DFT results

With DFT (PBEsol), we obtain for Fe3Se4 in C2/m a unit cell volume of 212.8 Å³ and a number of atoms in the cell of 14.

Calculations on Ca5Pd2Sb in I4/mcm with r2SCAN meta-GGA yield a unit cell volume (Z = 4) of 890.6 Å³ and a volume per atom of 27.83 Å³.

With MACE-MPA-0 (machine-learned potential), we obtain for CaMnFeSi2 in I-4m2 a unit cell volume (Z = 2) of 156.9 Å³.

Calculations on Ge6S5Se in P-3m1 with PET-OMAD-S (machine-learned potential) yield a unit cell volume of 233.1 Å³ and a number of atoms in the cell of 12.

With PET-OMat-S (machine-learned potential), we obtain for Cs2RbTaOF5 in I4mm a unit cell volume (20 atoms) of 439.2 Å³.

Calculations on SrCoInO6 in P-31c with DFT (PBEsol) yield a unit cell volume (18 atoms) of 249.1 Å³.

Calculations on CsK2I2Br in Cmmm with DFT (PBEsol) yield a unit cell volume (Z = 4) of 1101 Å³.

Calculations on ScIrSn in P-62m with DFT (PBEsol) yield a unit cell volume of 165.5 Å³, a number of atoms in the cell of 9 and a volume per atom of 18.39 Å³.

Calculations on PtNi3O6 in R3 with DFT (PBEsol) yield a unit cell volume (hexagonal axes) of 285.8 Å³, a number of formula units Z of 3 and a volume per atom of 9.525 Å³.

With DFT-LDA, we obtain for ordered Nb0.5Ta0.5Ru in Fm-3m a unit cell volume of 241.7 Å³ and a number of atoms in the cell of 16.

Calculations on Sc5Pt4Li in P4/mmm with PET-OMAD-S (machine-learned potential) yield a unit cell volume (Z = 1) of 177.2 Å³.

Calculations on MnFeNi4Si2 in P4/mmm with r2SCAN meta-GGA (remark: doubtful) yield a unit cell volume (Z = 1) of 89.30 Å³.

With PET-OMat-S (machine-learned potential), we obtain for wurtzite HgS in P63mc a unit cell volume (Z = 2) of 108.1 Å³ and a volume per atom of 27.01 Å³.

Calculations on yttrium gallium garnet (Y3Ga5O12) with PBE+D3 yield a unit cell volume of 1877 Å³ and a number of atoms in the cell of 160.

With DFT-LDA, we obtain for rock-salt PbTe a unit cell volume of 260.5 Å³ and a number of atoms in the cell of 8.

Calculations on AgAl3Bi2Se2 in P-4m2 with HSE06 hybrid DFT yield a unit cell volume (8 atoms) of 226.9 Å³ and a volume per atom of 28.36 Å³.

With r2SCAN+U, we obtain for Cu23VO24 in P-1 a unit cell volume (Z = 1) of 497.3 Å³.

With DFT (PBEsol), we obtain for Al a unit cell volume of 64.91 Å³ and a number of atoms in the cell of 4.

With rSCAN, we obtain for Cr3MnGa2 in P4mm a unit cell volume (Z = 1) of 71.81 Å³ and a volume per atom of 11.97 Å³.

With r2SCAN meta-GGA, we obtain for BaZnGe in Cmcm a unit cell volume (Z = 4) of 331.5 Å³.

Calculations on Zr2WTa3 in R-3m with r2SCAN meta-GGA yield a unit cell volume (hexagonal axes, Z = 3) of 355.9 Å³ and a volume per atom of 19.77 Å³.

With DFT (PBEsol), we obtain for Mg3ZrTi2N6 in C2/m a unit cell volume of 245.8 Å³ and a number of atoms in the cell of 24.

With MACE-MPA-0 (machine-learned potential), we obtain for AcLuTe3 in Cmcm a unit cell volume (Z = 4) of 691.1 Å³.

Calculations on orthorhombic NiGe in Pnma with DFT (PBE) yield a unit cell volume of 110.2 Å³ and a number of formula units Z of 4.